Eu1 Sc2 Te4 [P2/m] by r2SCAN+rVV10 => ΔE_hull 29 meV atom⁻¹, cohesive energy (E_coh) 4.55 eV/atom, DOS(EF) 0.17 per eV per atom, unrenormalised electronic heat capacity coefficient 2.80 mJ/(mol K²), calculated density 5.55 g/cm3, formation enthalpy with spin-orbit coupling -1.567 eV/atom
ZrPtGa [P-62m] by r2SCAN => ΔE_hull 9 meV atom⁻¹, cohesive energy (E_coh) 5.81 eV/atom, DOS(EF) 0.21 per eV per atom, unrenormalised electronic heat capacity coefficient 1.50 mJ/(mol K²), calculated density 11.2 g/cm3, formation enthalpy with spin-orbit coupling -1.069 eV/atom
Au7Zn3 [C2/m] by r2SCAN => ΔE_hull 14 meV atom⁻¹, cohesive energy (E_coh) 2.99 eV/atom, DOS(EF) 0.27 per eV per atom, unrenormalised electronic heat capacity coefficient 6.5 mJ/(mol K²), calculated density 15.87 g/cm3, formation enthalpy with spin-orbit coupling -0.157 eV/atom
As2 Ba1 Cu4 [R-3m] by r2SCAN => ΔE_hull 47 meV atom⁻¹, cohesive energy (E_coh) 3.73 eV/atom, DOS(EF) 0.22 per eV per atom, unrenormalised electronic heat capacity coefficient 3.71 mJ/(mol K²), calculated density 7.18 g/cm3